Simulation summary

| Compound | Space group | Method | Result |
|---|---|---|---|
| intermetallic Mg3Ta2NbPt6 | Cmmm, No. 65 | PBEsol+DMFT | electronic specific-heat coefficient γ 9.79 mJ/(mol K²) |
| tantalum vanadium sulfide TaV2S6 | P-1, No. 2 | r2SCAN+rVV10 | distance to the convex hull 13 meV atom⁻¹; cohesion energy 5.19 eV atom⁻¹; density of states at the Fermi level 0.14 per eV per atom; unenhanced Sommerfeld coefficient γ 2.97 mJ/(mol K²); mass density 4.53 g cm⁻³; formation energy E_f calculated with spin–orbit coupling (SOC) -1.116 eV atom⁻¹ |